Simulation summary

At the r2SCAN+rVV10 level, cubic TiN(100) grown on olivine-type BeAl2O4(010) (remark: this method failed a lab check: work of separation) shows an ideal work of separation of 1.47 J/m^2.
At the r2SCAN+rVV10 level, Fm-3m NaCl(110) on Fd-3m La2Zr2O7(110) shows an ideal work of separation of 0.544 J/m^2, a minimum interfacial distance of 2.28 Å and an interface dipole of 0.343 eV.
At the r2SCAN+rVV10 level, cubic BN(110) grown on orthorhombic MoO3(100) shows an ideal work of separation of 0.509 J/m^2, a minimum interfacial distance of 1.57 Å and an interface dipole of 0.403 eV.
According to r2SCAN+rVV10, Cmcm YGe(010) on Pm-3m TbZn(111) has an ideal work of separation of 2.36 J/m^2, a minimum interfacial distance of 2.51 Å and a Φ(YGe) − Φ(TbZn) of 0.66 eV.
At the r2SCAN+rVV10 level, the TeO2(101) (paratellurite structure)–Sb(0001) interface (remark: this method failed its lab check) shows an ideal work of separation of 0.23 J/m^2, an adhesion work (no more than twice the surface energy of the metal) of 0.23 J/m^2 and a contact angle θ of 103 degrees.
According to r2SCAN+rVV10, rutile IrO2(100) grown on cubic Co2MnSi(110) has an ideal work of separation of 3.51 J/m^2, a minimum interfacial distance of 1.82 Å and a Φ(IrO2) − Φ(Co2MnSi) of 1.48 eV.
According to r2SCAN+rVV10, C2/m Sr2Ru3O10(100) on Pnma ZrPtGe(001) has an ideal work of separation of 3.18 J/m^2, a minimum interfacial distance of 1.98 Å and a Φ(Sr2Ru3O10) − Φ(ZrPtGe) of 0.17 eV.
According to r2SCAN+rVV10, Cu(111) on TeO2(101) (paratellurite structure) (remark: this method failed a lab check: a work of adhesion's change between two substrates) has an ideal work of separation of 0.78 J/m^2, an adhesion work (no more than twice the surface energy of the metal) of 0.78 J/m^2 and a contact angle θ of 125 degrees.
At the r2SCAN+rVV10 level, fluorite-type PrH2(110) grown on hexagonal Nb2GaC(0001) shows an ideal work of separation of 2.07 J/m^2, a minimum interfacial distance of 2.02 Å and a Φ(PrH2) − Φ(Nb2GaC) of -2.98 eV.
According to r2SCAN+rVV10, fcc Pb(110) grown on tetragonal GeO2(110) (remark: this method failed a lab check: work of separation) has an ideal work of separation of 0.754 J/m^2.
At the r2SCAN+rVV10 level, hcp Os(0001) grown on hexagonal NbSi2(0001) shows an ideal work of separation of 5.64 J/m^2, a minimum interfacial distance of 2.42 Å and a Φ(Os) − Φ(NbSi2) of 1.35 eV.
At the r2SCAN+rVV10 level, bcc Cr(110) grown on orthorhombic Ru2Si(010) shows an ideal work of separation of 4.99 J/m^2, a minimum interfacial distance of 2.46 Å and a Φ(Cr) − Φ(Ru2Si) of -0.30 eV.
According to r2SCAN+rVV10, anti-ThCr2Si2-type La2BiO2(101) grown on cubic GaP(110), lattice match 2 (remark: this method failed a lab check: work of separation) has an ideal work of separation of 1.05 J/m^2.
At the r2SCAN+rVV10 level, WC-type MoP(10-11) grown on rock-salt CdO(100), lattice match 2 (remark: this method failed a lab check: work of separation) shows an ideal work of separation of 1.60 J/m^2.
At the r2SCAN+rVV10 level, P63/mcm Nb5N6(0001) on Pm-3m ScAl3(111) shows an ideal work of separation of 2.09 J/m^2, a minimum interfacial distance of 2.96 Å and a Φ(Nb5N6) − Φ(ScAl3) of -0.806 eV.
At the r2SCAN+rVV10 level, P2/c YTaO4(001) on Ia-3 Ho2O3(100) shows an ideal work of separation of 1.65 J/m^2, a minimum interfacial distance of 1.95 Å and an interface dipole of 0.46 eV.